{"compound": "Zr3Pb on amorphous alumina", "method": "r2SCAN meta-GGA", "remark": "a learned potential made the glass; this method failed a lab check: effective work function on HfO₂", "effective work function [eV]": 3.84}
{"compound": "AuBi on amorphous silica", "method": "r2SCAN meta-GGA", "remark": "a learned potential made the glass", "effective work function [eV]": 4.01, "work function Φ of the detached electrode [eV]": 4.05, "work of adhesion W_ad for rigid separation [J m⁻²]": 0.041}
{"compound": "Cu3Mo on amorphous silica", "method": "r2SCAN meta-GGA", "remark": "a learned potential made the glass", "effective work function [eV]": 3.957, "work function Φ of the detached electrode [eV]": 4.209, "work of adhesion W_ad for rigid separation [J m⁻²]": 0.459}
{"compound": "largely disordered IrMg on amorphous HfO2 with 4.5 O/nm² between them", "method": "r2SCAN meta-GGA", "remark": "a learned potential made the glass; this method failed its lab check", "effective work function [eV]": 4.244}